Calculated properties

Lu-123 (Ba2LuCu3O7) | r2SCAN meta-GGA | electrons per atom (filled shells, Ba 5p): 5.9 | band centre from the Fermi level (filled shells, Ba 5p): -10.93 eV | electrons per atom (filled shells, Lu 5d): 1.2 | band centre from the Fermi level (filled shells, Lu 5d): -3.89 eV | electrons per atom (filled shells, Lu 4f): 14 | band centre from the Fermi level (filled shells, Lu 4f): -3.01 eV
hexagonal Cs6TaP4 [P63mc] | r2SCAN+rVV10 | electrons per atom (filled shells, Cs 5p): 5.9 | band centre from the Fermi level (filled shells, Cs 5p): -9.43 eV | electrons per atom (filled shells, Ta 5d): 3.8 | electrons per atom (filled shells, P 3p): 4.3 | band centre from the Fermi level (filled shells, P 3p): -1.14 eV
trigonal CsLiTeI6 [P312] | r2SCAN+rVV10 | electrons per atom (filled shells, Cs 5p): 6.0 | band centre from the valence band top (filled shells, Cs 5p): -7.37 eV | electrons per atom (filled shells, Te 5s): 2.0 | band centre from the valence band top (filled shells, Te 5s): -11.17 eV | electrons per atom (filled shells, Te 5p): 3.2 | electrons per atom (filled shells, I 5p): 5.4
LaScMgSn2 [I-4m2] | r2SCAN meta-GGA | electrons per atom (filled shells, Sn 5s): 1.4 | band centre from the Fermi level (filled shells, Sn 5s): -7.73 eV | electrons per atom (filled shells, Sn 5p): 3.4 | band centre from the Fermi level (filled shells, Sn 5p): -2.37 eV
AgInBr5 [C2/c] | r2SCAN+rVV10 | electrons per atom (filled shells, Ag 4d): 9.6 | band centre from the Fermi level (filled shells, Ag 4d): -3.41 eV | electrons per atom (filled shells, In 5s): 0.9 | band centre from the Fermi level (filled shells, In 5s): -6.30 eV | electrons per atom (filled shells, In 5p): 1.4 | electrons per atom (filled shells, Br 4p): 5.3
NiRh2PtAl4 [R-3m] | r2SCAN meta-GGA | electrons per atom (filled shells, Ni 3d): 9.0 | band centre from the Fermi level (filled shells, Ni 3d): -2.31 eV | electrons per atom (filled shells, Rh 4d): 8.6 | band centre from the Fermi level (filled shells, Rh 4d): -3.38 eV | electrons per atom (filled shells, Pt 5d): 9.0 | band centre from the Fermi level (filled shells, Pt 5d): -4.81 eV
trigonal CsRbCd2Sb2 [P-3m1] | r2SCAN+rVV10 | electrons per atom (filled shells, Sb 5s): 1.8 | band centre from the valence band top (filled shells, Sb 5s): -8.69 eV | electrons per atom (filled shells, Sb 5p): 4.6 | band centre from the valence band top (filled shells, Sb 5p): -1.58 eV
triclinic C11H11NO6 [P-1] | r2SCAN+rVV10 | electrons per atom (filled shells, C 2p): 2.7 | band centre from the valence band top (filled shells, C 2p): -4.35 eV | electrons per atom (filled shells, H 1s): 0.6 | band centre from the valence band top (filled shells, H 1s): -5.02 eV | electrons per atom (filled shells, O 2p): 4.6 | band centre from the valence band top (filled shells, O 2p): -3.41 eV
orthorhombic Bi2CuInSe5 [Cmc21] | r2SCAN+rVV10 | electrons per atom (filled shells, Bi 6s): 1.9 | band centre from the valence band top (filled shells, Bi 6s): -11.14 eV | electrons per atom (filled shells, Bi 6p): 2.3 | electrons per atom (filled shells, Cu 3d): 9.7 | band centre from the valence band top (filled shells, Cu 3d): -2.00 eV | electrons per atom (filled shells, In 5s): 1.0
hexagonal Y2ScGa6 [P6/mmm] | r2SCAN meta-GGA | electrons per atom (filled shells, Y 4d): 2.0 | band centre from the Fermi level (filled shells, Y 4d): -2.15 eV | electrons per atom (filled shells, Sc 3d): 1.7 | band centre from the Fermi level (filled shells, Sc 3d): -1.40 eV | electrons per atom (filled shells, Ga 4s): 0.9 | band centre from the Fermi level (filled shells, Ga 4s): -7.36 eV
tetragonal HfV2 [I4122] | r2SCAN meta-GGA | electrons per atom (filled shells, Hf 5d): 3.1 | band centre from the Fermi level (filled shells, Hf 5d): -1.35 eV | electrons per atom (filled shells, V 3d): 3.9 | band centre from the Fermi level (filled shells, V 3d): -1.25 eV
triclinic Co2Mn3Ti(PO4)6 [P1] | r2SCAN+U | electrons per atom (filled shells, Co 3d): 7.1 | band centre from the valence band top (filled shells, Co 3d): -3.14 eV | electrons per atom (filled shells, Mn 3d): 4.8 | band centre from the valence band top (filled shells, Mn 3d): -4.16 eV | electrons per atom (filled shells, Ti 3d): 1.9 | band centre from the valence band top (filled shells, Ti 3d): -4.92 eV
monoclinic Sr3Ga2P4 [C2/c] | r2SCAN meta-GGA | electrons per atom (filled shells, Ga 4s): 1.0 | band centre from the valence band top (filled shells, Ga 4s): -7.37 eV | electrons per atom (filled shells, Ga 4p): 2.0 | electrons per atom (filled shells, P 3p): 4.4 | band centre from the valence band top (filled shells, P 3p): -2.04 eV
orthorhombic Sc2Ru3Ga3 [Pmmm] | r2SCAN meta-GGA | electrons per atom (filled shells, Ga 4p): 2.2 | band centre from the Fermi level (filled shells, Ga 4p): -3.48 eV
tetragonal Mg3Ag5 [P4/mmm] | r2SCAN meta-GGA | electrons per atom (filled shells, Ag 4d): 9.9 | band centre from the Fermi level (filled shells, Ag 4d): -5.16 eV
orthorhombic Li2Ge2O5 [Ccc2] | r2SCAN meta-GGA | electrons per atom (filled shells, Ge 4s): 0.6 | band centre from the valence band top (filled shells, Ge 4s): -7.30 eV | electrons per atom (filled shells, Ge 4p): 1.0 | band centre from the valence band top (filled shells, Ge 4p): -3.87 eV | electrons per atom (filled shells, O 2p): 5.1 | band centre from the valence band top (filled shells, O 2p): -2.02 eV
triclinic C19H17NO3 [P-1] | r2SCAN+rVV10 | electrons per atom (filled shells, N 2p): 3.7 | band centre from the valence band top (filled shells, N 2p): -6.00 eV
triclinic LaVN3 [P1] | r2SCAN meta-GGA | electrons per atom (filled shells, N 2p): 3.9 | band centre from the valence band top (filled shells, N 2p): -3.32 eV
monoclinic Na3Sc2NpS6 [C2/m] | r2SCAN meta-GGA | electrons per atom (filled shells, Sc 3d): 1.6 | electrons per atom (filled shells, Np 6d): 2.0 | electrons per atom (filled shells, Np 5f): 4.2 | band centre from the valence band top (filled shells, Np 5f): -0.40 eV | electrons per atom (filled shells, S 3p): 4.9 | band centre from the valence band top (filled shells, S 3p): -3.25 eV
rhombohedral Ca4Ce3NpN8 [R-3m] | r2SCAN meta-GGA | electrons per atom (filled shells, Ce 5d): 1.7 | band centre from the valence band top (filled shells, Ce 5d): -2.63 eV | electrons per atom (filled shells, Ce 4f): 0.9 | band centre from the valence band top (filled shells, Ce 4f): -1.64 eV | electrons per atom (filled shells, Np 6d): 1.7 | band centre from the valence band top (filled shells, Np 6d): -2.70 eV
Er11In6Ge4 [I4/mmm] | r2SCAN meta-GGA | electrons per atom (filled shells, Ge 4s): 1.3 | band centre from the Fermi level (filled shells, Ge 4s): -8.34 eV | electrons per atom (filled shells, Ge 4p): 3.2 | band centre from the Fermi level (filled shells, Ge 4p): -2.07 eV
tetragonal SrNiPdAs2 [I-4m2] | r2SCAN meta-GGA | electrons per atom (filled shells, Ni 3d): 9.0 | band centre from the Fermi level (filled shells, Ni 3d): -1.62 eV | electrons per atom (filled shells, Pd 4d): 9.3 | band centre from the Fermi level (filled shells, Pd 4d): -3.67 eV | electrons per atom (filled shells, As 4s): 1.7 | band centre from the Fermi level (filled shells, As 4s): -11.68 eV
Au2Zn2Ga [Pmmn] | r2SCAN meta-GGA | electrons per atom (filled shells, Au 5d): 9.7 | band centre from the Fermi level (filled shells, Au 5d): -5.24 eV | electrons per atom (filled shells, Zn 3d): 10 | band centre from the Fermi level (filled shells, Zn 3d): -7.55 eV | electrons per atom (filled shells, Ga 4s): 1.5 | band centre from the Fermi level (filled shells, Ga 4s): -6.48 eV
CsLiNpSe3 [Cmcm] | r2SCAN+rVV10 | electrons per atom (filled shells, Cs 5p): 6.0 | band centre from the valence band top (filled shells, Cs 5p): -7.85 eV | electrons per atom (filled shells, Np 6d): 2.3 | electrons per atom (filled shells, Np 5f): 3.9 | band centre from the valence band top (filled shells, Np 5f): -0.80 eV | electrons per atom (filled shells, Se 4p): 4.7